Calculated properties

Q: What does DFT-r2SCAN give for sodium bismuth titanate (NaBiTi₂O₆) (P4mm, #99) (remark: doubtful: it relaxed to a cell whose proportions differ from the given one's by over 8%)?
A: The conventional cell volume is 124.2 Å³ and the number of formula units Z is 1.

Task: estimate the PET-MAD-S 1.6 (machine-learned potential) result for BiF₆Fr (R-3, #148).
Answer: unit cell volume (hexagonal axes) 449.2 Å³ and number of atoms in the cell 24

Task: estimate the DFT-r2SCAN result for Ag₂AlF₆Li (Fm-3m, #225).
Answer: volume of the conventional unit cell 442.8 Å³, number of atoms in the cell 40 and volume per atom 11.07 Å³

Task: estimate the r2SCAN+D3 result for PtHg (P4/mmm).
Answer: cell volume V 34.60 Å³, number of formula units Z 1 and volume per atom 17.30 Å³

Q: What does PET-OMAD-S+D3(BJ) (machine-learned potential) give for cadmium telluride (CdTe) (I4/m, #87)?
A: The unit cell volume (Z = 8) is 620.6 Å³ and the volume per atom is 38.79 Å³.

Task: estimate the DFT-r2SCAN result for potassium hydroxide (KOH) (R3m, #160).
Answer: conventional cell volume (hexagonal axes) 132.2 Å³ and number of formula units Z 3

Q: What does PET-MAD-S 1.6+D3(BJ) (machine-learned potential) give for CsKC2 (Pnma)?
A: The cell volume V is 424.8 Å³ and the number of formula units Z is 4.

Task: estimate the DFT (LDA) result for Hg3As2Br2 (P-1).
Answer: cell volume V 194.7 Å³ and number of atoms in the cell 7

Q: What does DFT-r2SCAN give for C₅Sr (Cmmm, #65)?
A: The unit cell volume (24 atoms) is 274.1 Å³.

Task: estimate the DFT-r2SCAN result for Be₃W (P-3m1, #164).
Answer: unit cell volume 396.8 Å³ and number of formula units Z 10

Task: estimate the DFT-r2SCAN result for CdCoDy (Cmcm, #63).
Answer: volume of the unit cell (Z = 4) 246.8 Å³

Task: estimate the r2SCAN+rVV10 result for NaSbP2S6 (P21).
Answer: unit-cell volume 453.0 Å³ and number of formula units Z 2

Task: estimate the DFT-HSE06 result for La₂O₇SrY₂ (P4₂/mnm, #136).
Answer: volume of the conventional unit cell 768.5 Å³ and number of atoms in the cell 48

Task: estimate the HSEsol result for CaAg2Te2 (P-3m1).
Answer: volume of the unit cell 133.1 Å³, number of atoms in the cell 5 and volume per atom 26.61 Å³

Task: estimate the SCAN result for LiY3S3Te2 (P-62m).
Answer: volume of the unit cell (9 atoms) 346.5 Å³

Task: estimate the DFT-PBEsol result for YSc6AlN8 (Cmmm).
Answer: unit cell volume (Z = 2) 358.8 Å³

Task: estimate the DFT-PBE result for B1 lead sulfide.
Answer: cell volume 215.4 Å³, number of atoms in the cell 8 and volume per atom 26.92 Å³

Task: estimate the DFT-PBE result for hexagonal palladium silicide.
Answer: volume of the conventional unit cell (9 atoms) 130.0 Å³

Task: estimate the DFT-PBEsol result for Au₃Y (Pmmn, #59).
Answer: unit cell volume 153.0 Å³ and number of formula units Z 2

Q: What does r2SCAN+rVV10 give for rock-salt zirconium nitride (Fm-3m, #225)?
A: The unit-cell volume is 95.92 Å³ and the number of formula units Z is 4.

Task: estimate the RPBE result for LuPd₃ (Pm-3m, #221).
Answer: unit cell volume (Z = 1) 70.52 Å³ and volume per atom 17.63 Å³

Q: What does r2SCAN+U+rVV10 give for thallium cobalt trichloride (TlCoCl₃) (P6₃/mmc, #194)?
A: The unit cell volume is 238.2 Å³ and the number of atoms in the cell is 10.

Q: What does TM give for Al₂B₃N₅ (Imm2, #44)?
A: The volume of the conventional unit cell (20 atoms) is 151.0 Å³.

Q: What does Stillinger-Weber (force field) give for CdHg₂S₅Zn₂ (Imm2, #44)?
A: The volume of the unit cell is 457.2 Å³ and the number of formula units Z is 2.

Q: What does r2SCAN+rVV10 give for GaNb₄Se₂Te₆ (Imm2, #44)?
A: The volume of the unit cell (Z = 2) is 677.0 Å³ and the volume per atom is 26.04 Å³.

Task: estimate the DFT-PBE result for TlGeBr3 (R-3).
Answer: unit cell volume (hexagonal axes) 1222 Å³ and number of formula units Z 6

Q: What does MACE-MPA-0 (machine-learned potential) give for Nb3Mo2Cu (Cmmm)?
A: The conventional cell volume is 393.0 Å³, the number of atoms in the cell is 24 and the volume per atom is 16.37 Å³.

Task: estimate the PET-OMat-S (machine-learned potential) result for antiperovskite Sc3InB (Pm-3m).
Answer: cell volume V 103.2 Å³ and number of atoms in the cell 5

Q: What does DFT-PBEsol give for AgAuSn (R-3m, #166)?
A: The cell volume (hexagonal axes, 18 atoms) is 378.3 Å³.

Q: What does DFT (LDA) give for KORb (F-43m, #216)?
A: The conventional cell volume (Z = 4) is 259.1 Å³ and the volume per atom is 21.59 Å³.

Task: estimate the r2SCAN+rVV10 result for AgCs₂Te₄V (Fddd, #70).
Answer: conventional cell volume (Z = 8) 2477 Å³

Task: estimate the SG4 result for B₆GaIn₂ (R-3m, #166).
Answer: unit cell volume (hexagonal axes) 289.0 Å³ and number of atoms in the cell 27